{"compound": "Ca3Ga", "space_group": "Fm-3m", "method": "DFT (PBEsol)", "unit-cell volume [Å³]": 465.7, "number of atoms in the cell": 16}
{"compound": "Ti3Rh2In3", "space_group": "P-62m", "method": "r2SCAN meta-GGA", "conventional cell volume (8 atoms) [Å³]": 140.8, "volume per atom [Å³]": 17.60}
{"compound": "Zr11C8", "space_group": "C2/m", "method": "r2SCAN meta-GGA", "unit-cell volume (38 atoms) [Å³]": 622.1}
{"compound": "Zr4Al3", "space_group": "P6/mmm", "method": "DFT (PBE)", "unit cell volume (7 atoms) [Å³]": 138.2, "volume per atom [Å³]": 19.74}
{"compound": "InGaAsSb", "space_group": "Cc", "method": "DFT (PBEsol)", "unit cell volume [Å³]": 451.2, "number of formula units Z": 4}
{"compound": "RbCoS2", "space_group": "I-42d", "method": "r2SCAN meta-GGA", "unit cell volume (Z = 4) [Å³]": 384.5}
{"compound": "indium(II) selenide", "space_group": "I4/mcm", "method": "r2SCAN meta-GGA", "unit cell volume [Å³]": 453.1, "number of formula units Z": 8}
{"compound": "CsClF6", "space_group": "R-3m", "method": "DFT-LDA", "unit cell volume (hexagonal axes) [Å³]": 378.7, "number of formula units Z": 3}
{"compound": "AgInSn", "space_group": "P4_2/mmc", "method": "PET-MAD-S 1.6 (machine-learned potential)", "volume of the unit cell (Z = 2) [Å³]": 148.9, "volume per atom [Å³]": 24.81}
{"compound": "Sr3CoRuO6", "space_group": "C2/c", "method": "r2SCAN+U", "cell volume (Z = 4) [Å³]": 596.2, "volume per atom [Å³]": 13.55}
{"compound": "TiPdZn2", "space_group": "P4/mmm", "method": "PET-OMat-S (machine-learned potential)", "volume of the conventional unit cell [Å³]": 60.40, "number of atoms in the cell": 4}
{"compound": "CsAuO2", "space_group": "Cmcm", "method": "HSE06 hybrid DFT", "cell volume V [Å³]": 398.7, "number of formula units Z": 4, "volume per atom [Å³]": 24.92}
{"compound": "PtPdNi2Si2", "space_group": "P4mm", "method": "WC", "conventional cell volume (Z = 1) [Å³]": 75.58}
{"compound": "Li2MgAu", "space_group": "F-43m", "method": "r2SCAN meta-GGA", "unit cell volume [Å³]": 264.0, "number of formula units Z": 4}
{"compound": "Cs2KRhCl6", "space_group": "Fm-3m", "method": "DFT (PBEsol)", "unit-cell volume [Å³]": 1164, "number of formula units Z": 4}
{"compound": "scandium pyrosilicate", "space_group": "P2_1/c", "method": "r2SCAN meta-GGA", "conventional cell volume (Z = 4) [Å³]": 513.0}
{"compound": "HfGeSiO6", "space_group": "P2", "method": "SevenNet-l3i5 (machine-learned potential)", "conventional cell volume (9 atoms) [Å³]": 165.0}
{"compound": "Hg4TeS3", "space_group": "Pmn2_1", "method": "r2SCAN+rVV10", "unit cell volume [Å³]": 442.7, "number of formula units Z": 2}
{"compound": "Ru2NiAl3", "space_group": "P-3m1", "method": "vdW-DF3-opt2", "unit-cell volume (6 atoms) [Å³]": 77.33}
{"compound": "Ba2BrCl3", "space_group": "P-4m2", "method": "r2SCAN+rVV10", "unit cell volume [Å³]": 201.7, "number of atoms in the cell": 6, "volume per atom [Å³]": 33.62}
{"compound": "LiZn3", "space_group": "P6_3/mmc", "method": "r2SCAN meta-GGA", "cell volume (8 atoms) [Å³]": 110.2, "volume per atom [Å³]": 13.77}
{"compound": "Sc3PtZn2", "space_group": "P-3m1", "method": "r2SCAN meta-GGA", "unit cell volume [Å³]": 108.4, "number of formula units Z": 1, "volume per atom [Å³]": 18.06}
{"compound": "La2YGe6", "space_group": "Amm2", "method": "r2SCAN meta-GGA", "unit-cell volume (Z = 2) [Å³]": 418.5}
{"compound": "Cu2STe", "space_group": "P-4m2", "method": "r2SCAN-L", "unit cell volume (4 atoms) [Å³]": 83.86}
{"compound": "WPtSe4", "space_group": "Pmn21", "method": "DFT-LDA", "unit cell volume [Å³]": 243.2, "number of formula units Z": 2}
{"compound": "Y2CuAgC", "space_group": "P4/mmm", "method": "PET-OMAD-S (machine-learned potential)", "volume of the unit cell [Å³]": 91.85, "number of atoms in the cell": 5}
{"compound": "Ag2Pd3Zn", "space_group": "P4/mmm", "method": "HISS+SOC", "unit cell volume [Å³]": 93.41, "number of atoms in the cell": 6}
{"compound": "Ag2PdSn", "space_group": "P3m1", "method": "DFT (PBEsol)", "unit-cell volume [Å³]": 71.77, "number of atoms in the cell": 4}
{"compound": "Li6Ca2SnS6", "space_group": "R-3", "method": "r2SCAN meta-GGA", "volume of the conventional unit cell (hexagonal axes) [Å³]": 849.2, "number of formula units Z": 3, "volume per atom [Å³]": 18.87}
{"compound": "rock-salt TaC", "space_group": "Fm-3m", "method": "HISS", "volume of the conventional unit cell (8 atoms) [Å³]": 87.21}
{"compound": "PdB", "space_group": "Cmcm", "method": "HISS", "unit cell volume [Å³]": 81.68, "number of formula units Z": 4}
{"compound": "TiAlO3", "space_group": "R-3", "method": "MACE-MPA-0 (machine-learned potential)", "conventional cell volume (hexagonal axes, 30 atoms) [Å³]": 290.4, "volume per atom [Å³]": 9.679}